1. Ac4SiS3 (I4/mmm, No. 139): r2SCAN+rVV10 6d orbital population per Ac atom (occupied states) 2.1, 5f orbital population per Ac atom (occupied states) 0.3, Ac 5f-band center vs. EF (occupied states) -3.34 eV, 3p orbital population per Si atom (occupied states) 3.0, Si 3p-band center vs. EF (occupied states) -1.73 eV, 3p orbital population per S atom (occupied states) 4.5
2. Ta6W5Mn (Immm): r²SCAN calculated band gap including spin-orbit coupling 0.00 eV
3. Sc2SbN (P4/nmm, No. 129): r²SCAN unscreened Drude plasma frequency ħω_p 1.61 eV, lowest principal unscreened plasma frequency 1.54 eV, energy of the lowest plasmon mode 14.87 eV, total solar absorptance of an opaque surface 59 %, T_vis of a 10 nm film 34 %, hyperbolic spectral bandwidth Δ(ħω) 0.00 eV
4. double perovskite Sr2CaWO6 (P21/c, No. 14), Sr monovacancy, at the defect's most favorable μ limit: r2SCAN with HSE06 band edges formation energy for EF in the middle of the band gap 1.65 eV
5. Sb2TeS2 (R-3m), holes: HSE06 with spin–orbit coupling absolute Seebeck coefficient S(T = 300 K) at doping level N = 1e+18 cm⁻³ 598 μV/K, absolute Seebeck coefficient S(T = 300 K) at doping level N = 1e+19 cm⁻³ 401 μV/K, absolute Seebeck coefficient S(T = 300 K) at doping level N = 1e+20 cm⁻³ 218 μV/K, absolute Seebeck coefficient S(T = 300 K) at doping level N = 1e+21 cm⁻³ 86 μV/K
6. ScPdSn intermetallic (P-62m, No. 189): r²SCAN interband ε2 averaged over 800–2500 nm 24
7. C4H12Br6O4Ta2 (P-1, No. 2), P = 0.5 GPa: DFT-LDA calculated band-gap energy 2.4 eV
8. Nb4Al4Si2C9 (P-3m1, No. 164): r²SCAN volume per atom 11 Å3/atom
9. Cu2HgZrSe2Te2 (Fmm2, No. 42), +2% biaxial (100) strain at constant perpendicular cell length: HSE calculated minimum vertical band gap 1.138 eV, E(ε) − E(0) 7.494 meV atom⁻¹, average in-plane stress (tensile positive) 2.070 GPa
10. Li5BiSi2O8 (C2): r²SCAN conduction-band effective mass 1.10 m_e
11. zirconium cobalt germanide Zr4Co4Ge7 (I4/mmm, No. 139): r²SCAN rigidity modulus 99.7 GPa, modulus of elasticity 245 GPa, Poisson's ratio (μ) 0.23, density ρ 8.11 g cm⁻³, bulk modulus 151 GPa
12. Y5Ir2Pd intermetallic (I4/mcm, No. 140): r²SCAN N_4d(EF) of Y in states/(eV·Y atom) 1.00, N_5d(EF) of Ir in states/(eV·Ir atom) 0.23, N_4d(EF) of Pd in states/(eV·Pd atom) 0.17